Calculations on Ta2Sn (P63/mmc) (on the lattice of Ta2Al) with HSE06 yield a density of states within about 0.2 eV of the Fermi level of 0.559 states/eV per atom.